First-principles data

With rSCAN, we obtain for In2PAs in R3m a volume of the conventional unit cell (hexagonal axes) of 324.6 Å³, a number of atoms in the cell of 12 and a volume per atom of 27.05 Å³.
Calculations on Mg4Se3Te in #8 with PET-OMAD-S (machine-learned potential) yield a volume of the conventional unit cell of 445.2 Å³ and a number of atoms in the cell of 16.
With PET-OMAD-S (machine-learned potential), we obtain for KIrS2 in P63/mmc a volume of the conventional unit cell (8 atoms) of 155.5 Å³ and a volume per atom of 19.43 Å³.
Calculations on CsLiTeBr4Cl2 in #5 with MACE-MPA-0+D3(BJ) (machine-learned potential) yield a volume of the conventional unit cell of 647.7 Å³ and a number of atoms in the cell of 18.
Calculations on La326 in #139 with DFT (PBEsol) yield a volume of the conventional unit cell (Z = 2) of 294.0 Å³.
With DFT (PBEsol), we obtain for Y3Co in #62 a volume of the conventional unit cell of 395.2 Å³ and a number of formula units Z of 4.
Calculations on BiSbTe in #129 with DFT (PBEsol) yield a volume of the conventional unit cell of 178.1 Å³, a number of atoms in the cell of 6 and a volume per atom of 29.68 Å³.
With PBEsol+D3(BJ), we obtain for wurtzite indium phosphide a volume of the conventional unit cell (Z = 2) of 100.2 Å³.
With DFT (PBE), we obtain for TaGeSi in #107 a volume of the conventional unit cell of 93.81 Å³ and a number of atoms in the cell of 6.
Calculations on Cu4NiAgAl6 in #139 with DFT (PBEsol) yield a volume of the conventional unit cell (24 atoms) of 317.7 Å³.
Calculations on Cd2PtZn in #123 with SevenNet-l3i5 (machine-learned potential) yield a volume of the conventional unit cell of 73.13 Å³, a number of atoms in the cell of 4 and a volume per atom of 18.28 Å³.
With r2SCAN meta-GGA, we obtain for Pt5AgP in #123 a volume of the conventional unit cell (Z = 1) of 108.6 Å³.
Calculations on TaAsSe in #57 with SevenNet-0 (machine-learned potential) yield a volume of the conventional unit cell of 229.5 Å³ and a number of atoms in the cell of 12.
With rVV10, we obtain for Y2GeCl2 in #164 a volume of the conventional unit cell (Z = 1) of 132.4 Å³.
Calculations on zinc oxide in #186 with r2SCAN meta-GGA yield a volume of the conventional unit cell (Z = 10) of 236.0 Å³.
Calculations on CaVIrGe2 in #119 with DFT (PBEsol) yield a volume of the conventional unit cell of 176.2 Å³, a number of formula units Z of 2 and a volume per atom of 17.62 Å³.
Calculations on MgPd2Ag in #12 with r2SCAN meta-GGA yield a volume of the conventional unit cell of 126.5 Å³, a number of formula units Z of 2 and a volume per atom of 15.81 Å³.
Calculations on Ca3PdAs2 in #62 with r2SCAN meta-GGA yield a volume of the conventional unit cell (24 atoms) of 578.4 Å³.
With r2SCAN+rVV10, we obtain for Rb3PrTb2S6 in #12 a volume of the conventional unit cell of 671.0 Å³ and a number of atoms in the cell of 24.
With r2SCAN+rVV10, we obtain for NiTeSe5 in #1 a volume of the conventional unit cell of 1640 Å³, a number of atoms in the cell of 63 and a volume per atom of 26.03 Å³.
Calculations on Ca2Au2AsP in C2/m with PET-OMat-S+D3(BJ) (machine-learned potential) yield a volume of the conventional unit cell of 501.4 Å³ and a number of formula units Z of 4.
With DFT (PBEsol), we obtain for Au8Bi2Sb in #12 a volume of the conventional unit cell of 452.3 Å³, a number of formula units Z of 2 and a volume per atom of 20.56 Å³.
Calculations on RbNa3F4 in #221 with DFT (PBEsol) yield a volume of the conventional unit cell (8 atoms) of 127.4 Å³ and a volume per atom of 15.93 Å³.
With r2SCAN meta-GGA, we obtain for Cu2GaAl2 in P-3m1 a volume of the conventional unit cell (5 atoms) of 73.10 Å³.
Calculations on CsAg2YCl6 in R-3 with TM yield a volume of the conventional unit cell (hexagonal axes, Z = 3) of 959.2 Å³ and a volume per atom of 31.97 Å³.
Calculations on HgVO3 in P-1 with r2SCAN+rVV10 yield a volume of the conventional unit cell (Z = 2) of 140.3 Å³.
Calculations on LaHfNi2Ge2 in #164 with DFT-LDA yield a volume of the conventional unit cell (6 atoms) of 104.1 Å³ and a volume per atom of 17.36 Å³.
Calculations on Rb2AgSb in #63 with MACE-MPA-0 (machine-learned potential) yield a volume of the conventional unit cell of 623.3 Å³, a number of formula units Z of 4 and a volume per atom of 38.96 Å³.
Calculations on Mo2ReO6 in #136 with r2SCAN meta-GGA yield a volume of the conventional unit cell (18 atoms) of 194.6 Å³ and a volume per atom of 10.81 Å³.
With HSE06 hybrid DFT, we obtain for CdHg6SeS6 in #44 a volume of the conventional unit cell (Z = 2) of 738.2 Å³.
With DFT (PBE), we obtain for MgCuAl4O8 in #216 a volume of the conventional unit cell (Z = 4) of 545.1 Å³.
With mBEEF, we obtain for Ti2S in #194 a volume of the conventional unit cell of 95.64 Å³ and a number of formula units Z of 2.